DFT results

BaZn2O3 in Immm, interstitial O
functional: r2SCAN with HSE06 band edges
zero-phonon transition energy for hole capture by the q = -2 defect: 1.75 eV

KNa2P3O9 in P-1, #2, substitutional F impurity at the O site, Wyckoff site 2i, x = 0.39, y = 0.11, z = 0.23
functional: r2SCAN with HSE06 band edges
zero-phonon transition energy for hole capture by the q = -1 defect: 4.14 eV
E_rel (h⁺ capture at q = -1): 2.11 eV
mean energy of the phonons coupled to hole capture by a centre of charge -1: 54 meV
Huang–Rhys factor S (lower bound, hole capture, q = -1): 38.8
ΔEb (classical, nonradiative hole capture, q = -1): 0.49 eV
vertical emission energy for radiative hole capture by the -1 state: 2.03 eV

spinel ZnIn2O4 in Fd-3m, #227, O self-interstitial
functional: r2SCAN with HSE06 band edges
zero-phonon line (ZPL) for electron capture at q = +1: 1.55 eV
Franck–Condon shift for electron capture at charge +1: 1.17 eV
average phonon energy for electron capture in charge state +1: 83 meV
Huang–Rhys factor (lower bound) for electron capture in the +1 charge state: 14.0
classical activation energy for non-radiative electron capture by a centre of charge +1: 0.03 eV

Ag3PS4 in Pmn21, #31, substitutional Cl impurity at the S site, site 4b, x/a = 0.22, y/b = 0.66, z/c = 0.57
functional: r2SCAN with HSE06 band edges
remark: further charges may be stable
zero-phonon transition energy for hole capture by the q = -1 defect: 1.25 eV
E_rel (h⁺ capture at q = -1): 0.46 eV
mean energy of the phonons coupled to hole capture by a centre of charge -1: 29 meV
Huang–Rhys factor S (lower bound, hole capture, q = -1): 15.8
ΔEb (classical, nonradiative hole capture, q = -1): 0.34 eV
vertical emission energy for radiative hole capture by the -1 state: 0.79 eV